DFT results

trigonal Mo2Se2Te4W (P3m1) by r²SCAN+rVV10 → cell volume (9 atoms) 222.3 Å³
SrAg2Te2 (P-3m1) by r²SCAN+D3(BJ) → conventional cell volume (5 atoms) 143.6 Å³
trigonal AlCuTi2 (P3m1) by PBEsol → cell volume V 60.45 Å³, number of atoms in the cell 4
tetragonal Cs3RbS2 (P-4m2) by PET-MAD-S 1.6 (machine-learned potential) → conventional cell volume 263.2 Å³, number of formula units Z 1
Ba2B2O5 (P21/c) by r2SCAN → volume of the unit cell 574.2 Å³, number of formula units Z 4
rhombohedral Lu2O6PdZn (R-3) by PBEsol → cell volume (hexagonal axes, 30 atoms) 348.3 Å³
SnGe2Te3 (Cm) by PET-OMat-S (machine-learned potential) → cell volume V 364.2 Å³, number of atoms in the cell 12
orthorhombic B3NiV (Cmcm) by r2SCAN → cell volume V (Z = 4) 156.6 Å³, volume per atom 7.830 Å³
orthorhombic Rh5Ta (Cmmm) by HSE06 → unit cell volume (Z = 2) 168.8 Å³
triclinic AlO4Ta (P1) by r2SCAN → conventional cell volume (Z = 4) 245.0 Å³
Si(BO3)Cl (P-3) by vdW-DF-cx → unit-cell volume 214.7 Å³, number of atoms in the cell 12
ZrCuAl2 (P4/mmm) by r2SCAN → volume of the unit cell 64.88 Å³, number of atoms in the cell 4
tetragonal H4HfNb2 (I41/a) by r2SCAN → unit cell volume (Z = 4) 268.8 Å³, volume per atom 9.600 Å³
tetragonal O4SiZn2 (P4122) by r2SCAN → volume of the unit cell (28 atoms) 270.5 Å³, volume per atom 9.660 Å³
monoclinic Au3La2O6Y (C2/m) by PBEsol → conventional cell volume (24 atoms) 431.4 Å³
rhombohedral HfO3Sr (R-3) by r²SCAN+D3(BJ)-ATM → unit-cell volume (hexagonal axes) 440.8 Å³, number of formula units Z 6
AlYO3 (P3m1) by revPBE (remark: doubtful: it relaxed to a cell whose proportions differ from the given one's by over 8%) → volume of the conventional unit cell (5 atoms) 67.09 Å³
trigonal S4Se2V3 (P3m1) by rVV10 → volume of the conventional unit cell 174.1 Å³, number of formula units Z 1, volume per atom 19.34 Å³
rhombohedral Al4C5Zr2 (R-3m) by r2SCAN → cell volume V (hexagonal axes) 397.0 Å³, number of formula units Z 3
K2Y2ZnO5 (P3m1) by HSE06 → unit cell volume (10 atoms) 152.0 Å³
Ba2ZrTiO6 (Pmm2) by SevenNet-0 (machine-learned potential) → unit cell volume 145.2 Å³, number of formula units Z 1
orthorhombic V5SnC3H (Pmn21) by PBE → volume of the unit cell 210.8 Å³, number of atoms in the cell 20
rhombohedral As2Ca3O8 (R-3m) by r2SCAN → unit cell volume (hexagonal axes) 493.4 Å³, number of formula units Z 3
tetragonal Ba3Lu2O6 (I4/mmm) by PET-MAD-S 1.6 (machine-learned potential) → unit cell volume (22 atoms) 393.8 Å³